Computed values

| formula | symmetry | theory | result |
|---|---|---|---|
| Sc2Zn3Ga | Fmmm | r2SCAN | conventional cell volume 825.1 Å³; number of formula units Z 8 |
| VSnS4 | #65 | PBEsol | volume of the unit cell (Z = 2) 241.9 Å³ |
| Ba3Pd4Tl7 | #12 | r2SCAN | unit cell volume (Z = 2) 751.5 Å³ |
| Hf4InGa | C2/m | PBEsol | cell volume V 241.7 Å³; number of formula units Z 2; volume per atom 20.14 Å³ |
| half-Heusler FeTiTe | - | r2SCAN | unit cell volume (12 atoms) 199.6 Å³ |
| Fe2P-type Pt2Ge | - | PBE | volume of the conventional unit cell (9 atoms) 142.4 Å³ |
| cubic CoSe2 | Pa-3 | B3LYP | volume of the unit cell 235.3 Å³; number of atoms in the cell 12 |
| NaYSn2Cl8 | #10 | r2SCAN+rVV10 | unit cell volume (Z = 1) 343.1 Å³ |
| VAl | #187 | PBEsol | conventional cell volume 28.42 Å³; number of formula units Z 1 |
| LaHf2TaO8 | #3 | r2SCAN | unit cell volume 156.4 Å³; number of atoms in the cell 12 |
| Ca4Au2O9 | #165 | r2SCAN | conventional cell volume 410.1 Å³; number of formula units Z 2 |
| Na5ZnSiP | #187 | LAK | unit cell volume (8 atoms) 171.2 Å³ |
| SnSi3 | R3m | SevenNet-0 (machine-learned potential) | unit cell volume (hexagonal axes) 281.4 Å³; number of formula units Z 3 |
| Na2CoCl6 | #14 | r2SCAN+U | cell volume (18 atoms) 400.9 Å³; volume per atom 22.27 Å³ |
| TaMoC2 | #187 | SevenNet-l3i5 (machine-learned potential) | volume of the conventional unit cell 43.91 Å³; number of formula units Z 1 |
| Zr2PtNi | #123 | RPBE | unit cell volume (Z = 1) 72.14 Å³; volume per atom 18.04 Å³ |
| GaAl2AsSb2 | #44 | r2SCAN | unit-cell volume 325.0 Å³; number of atoms in the cell 12 |
| Ti5Ge3 | #193 | PBE | conventional cell volume 259.8 Å³; number of formula units Z 2 |
| Cs4OBr2 | #139 | r2SCAN+rVV10 | volume of the conventional unit cell (Z = 2) 581.1 Å³ |
| TlZnF3 | #221 | LDA | volume of the conventional unit cell (Z = 1) 66.21 Å³ |
| Y3SnGe3 | #63 | SG4 | unit cell volume (Z = 4) 626.2 Å³ |
| ordered Mg0.5Zn0.5Ga | #123 | r2SCAN | unit cell volume (4 atoms) 67.60 Å³ |
| BeHg4Te5 | #82 | PBEsol | unit cell volume (Z = 2) 628.4 Å³ |
| SrCaPd2O6 | Amm2 | SevenNet-l3i5+D3(BJ) (machine-learned potential) | cell volume 238.9 Å³; number of atoms in the cell 20; volume per atom 11.94 Å³ |
| FeGa6Ge2 | #189 | PBEsol | unit cell volume (Z = 1) 146.3 Å³; volume per atom 16.26 Å³ |
| Cd3Al2Sn3As8 | #111 | r2SCAN+rVV10 | volume of the unit cell (Z = 4) 1700 Å³ |
| ordered Mg0.2Hg0.4Zn0.4Se | #119 | PET-OMAD-S (machine-learned potential) | unit-cell volume 510.6 Å³; number of atoms in the cell 20; volume per atom 25.53 Å³ |
| Fe2CoPt2Ni3 | #47 | EAM (force field) | unit cell volume (Z = 1) 93.27 Å³ |
| CsAuH3 | #139 | PET-MAD-S 1.6 (machine-learned potential) | volume of the conventional unit cell (20 atoms) 365.4 Å³; volume per atom 18.27 Å³ |
| HgCd5S3Se3 | P3m1 | r2SCAN+D3(BJ) | unit cell volume 322.1 Å³; number of atoms in the cell 12; volume per atom 26.84 Å³ |
| erbium trichloride | #62 | r2SCAN | volume of the conventional unit cell (16 atoms) 389.9 Å³ |
| Sc2Co | #140 | r2SCAN | unit cell volume (12 atoms) 225.1 Å³; volume per atom 18.76 Å³ |